DFT results

Ba$_2$MgAl$_2$As$_4$ (C2/m, no. 12) by r2SCAN+rVV10 => gap slope with pressure -32.7 meV/GPa, calculated gap slope with log volume 1.62 eV, calculated least direct gap slope with log volume 1.57 eV, hydrostatic bulk modulus 49.5 GPa